- Rb3K3Cd6As4P2 in #12: HSE06 unit-cell volume (Z = 2) 1109 Å³
- Ba8GaGe2 in #12: r2SCAN unit-cell volume (Z = 2) 945.1 Å³, volume per atom 42.96 Å³
- ZrW in #221: PBE unit-cell volume (2 atoms) 37.76 Å³, volume per atom 18.88 Å³
- TiTa2W6 in #162: r2SCAN unit-cell volume 147.0 Å³, number of atoms in the cell 9
- In5GaN3PAs2 in Cm: r2SCAN unit-cell volume (Z = 2) 485.9 Å³, volume per atom 20.25 Å³
- In2Al2SbPAs2 in #6: PBE unit-cell volume 216.5 Å³, number of formula units Z 1, volume per atom 27.07 Å³
- Y2IrZn in #123: HSE06 unit-cell volume (Z = 1) 86.54 Å³
- LiAg3Br4 in #121: r2SCAN+rVV10 unit-cell volume 450.6 Å³, number of atoms in the cell 16
- HgSbO2I in #11: r2SCAN+rVV10 unit-cell volume 228.9 Å³, number of formula units Z 2, volume per atom 22.89 Å³
- In2Al3NSb4 in #160: SOGGA unit-cell volume (hexagonal axes, 30 atoms) 807.0 Å³
- Hg2SeTe in R3m: PET-MAD-S 1.6+D3(BJ) (machine-learned potential) unit-cell volume (hexagonal axes, 12 atoms) 384.5 Å³
- Ta2Nb2CN3 in #8: PBE unit-cell volume (Z = 2) 175.6 Å³
- OsGa in #221: HSE06 unit-cell volume 27.41 Å³, number of formula units Z 1
- Nb4CN3 in #31: PET-MAD-S 1.6 (machine-learned potential) unit-cell volume 173.8 Å³, number of atoms in the cell 16
- PdIrTeO6 in #163: r2SCAN unit-cell volume 211.3 Å³, number of formula units Z 2, volume per atom 11.74 Å³
- ZrRuSi in #189: r2SCAN+rVV10 unit-cell volume 141.9 Å³, number of formula units Z 3
- Cu8GaAl2 in #12: r2SCAN unit-cell volume (22 atoms) 268.2 Å³
- SiSCl2 in #33: SCAN unit-cell volume 433.1 Å³, number of atoms in the cell 16
- m-GaTe: RPBE (remark: it relaxed far from the starting structure) unit-cell volume 1010 Å³, number of atoms in the cell 24
- gamma-Ga: PBE unit-cell volume 769.2 Å³, number of atoms in the cell 40
- Ge2BiSbTeSe4 in #8: PBEsol unit-cell volume (18 atoms) 483.9 Å³
- spinel CdIn2O4: LDA unit-cell volume (Z = 8) 751.5 Å³
- BaPbSe2 in #123: PBEsol unit-cell volume 127.1 Å³, number of atoms in the cell 4
- rhombohedral Bi2Se3 in R-3m: MACE-MPA-0+D3(BJ) (machine-learned potential) unit-cell volume (hexagonal axes, 15 atoms) 424.3 Å³